Calculated properties

monoclinic Sr$_2$CdO$_2$I$_2$ in P2$_1$/c, no. 14; r2SCAN+rVV10; average atomic basin volume of strontium from Bader analysis 18.6 Å3; average atomic basin volume of cadmium from Bader analysis 17.8 Å3; average atomic basin volume of oxygen from Bader analysis 17.0 Å3; average atomic basin volume of iodine from Bader analysis 43.1 Å3
orthorhombic SrMgSi in Pnma, no. 62; r²SCAN; V$_{zz}$(Sr) 3.59 ×10²¹ V/m²; asymmetry parameter η of the Sr EFG tensor 0.18; absolute value of eQV_zz/h at the strontium nucleus 26.5 MHz; highest nuclear quadrupole resonance frequency of strontium 4.40 MHz; V$_{zz}$(Mg) 0.71 ×10²¹ V/m²; asymmetry parameter η of the Mg EFG tensor 0.07
tetragonal CaZn$_4$ in I4/mmm, no. 139; r²SCAN; Re ε$_r$ at 633 nm wavelength -17; imaginary part of the dielectric function at 633 nm 12
monoclinic Ge$_4$SSe$_3$ in Pm, no. 6; LDA; reciprocal of the direction-averaged inverse hole effective mass 1.442 m0
hexagonal Ru$_4$Rh$_3$Ni in P$\bar{6}$m2, no. 187, (11$\bar{2}$0) slab, d$_{slab}$ = 4.0 Å; HSE06 (remark: doubtful: it includes the strain energy of another functional's geometry); surface energy per unit area 2.54 J m⁻²
CdZnSbAs in P212121, (100) surface; r²SCAN; surface energy per unit area 0.45 J m⁻²
orthorhombic MgSn$_2$O$_5$ in Cmcm, no. 63, Al$_{Sn}$; HSE06; (+/0) CTL above the VBM 1.01 eV; (+/0) CTL below the CBM 2.59 eV; (0/-) CTL above the VBM 1.38 eV; (0/-) CTL below the CBM 2.22 eV
tetragonal MgNb$_2$Ni$_3$ in P4/mmm, no. 123, +1.6% biaxial strain parallel to (001), zero out-of-plane strain; r²SCAN; mean nearest-neighbour distance 2.685 Å; minimum distance from Ni to its nearest neighbors 2.678 Å; maximum first-shell bond length around nickel 2.810 Å
TiPdCu2 in Pmmn; r²SCAN; ρλ along the worst axis 19.5 ×10⁻¹⁶ Ω m²
tetragonal YZn$_6$Ga$_2$ in P4/mmm, no. 123; r²SCAN; shear modulus of elasticity 44.6 GPa; modulus of elasticity 114 GPa; Poisson coefficient 0.28; ρ 7.03 g/cm³; bulk modulus −V(∂P/∂V) 87.0 GPa; elastic anisotropy index Aᵁ 0.22
CdGeAs$_2$(110) (I$\bar{4}$2d)/AlInAs$_2$(112) (P$\bar{4}$m2) [zincblende (110)] interface, lattice match 3; HSE06 (remark: not checked against measurements); VBO (CdGeAs$_2$ relative to AlInAs$_2$) 0.21 eV; CBO (CdGeAs$_2$ relative to AlInAs$_2$) -0.74 eV
monoclinic BaAl$_2$P$_2$ in P2$_1$/c, no. 14, p-type carriers; HSE06 + SOC; maximum power factor divided by relaxation time at 600 K 19 ×10¹⁰ W/(m K² s); maximum power factor divided by relaxation time at 900 K 26 ×10¹⁰ W/(m K² s)
cubic Sc$_6$Pd$_7$Al$_{16}$ in Fm$\bar{3}$m, no. 225, (110) slab, terminated by half a layer of Al, with 2 Sc beneath and, on the other side, terminated by half a layer of Al, with Sc$_2$Pd$_3$Al$_8$ beneath; r²SCAN; surface energy averaged over both terminations 1.50 J m⁻²; half the trace of the mean surface stress tensor (tensile positive) 1.8 N/m
Fe6O7F5 in C2; r2SCAN+U; b-axis hole effective mass 0.91 m0; effective mass of holes in the [10$\bar{1}$] direction 2.0 m0; effective hole mass 13° away from the [101] direction 11 m0
monoclinic CsHgAlTe$_3$ in P2$_1$/c, no. 14, (210) slab; r²SCAN; surface energy per unit area 0.10 J m⁻²
monoclinic ZrTiSSe$_3$ in Pm, no. 6, uniaxial strain ε = +1.5% along [001]; HSE06; computed minimum direct energy gap 0.759 eV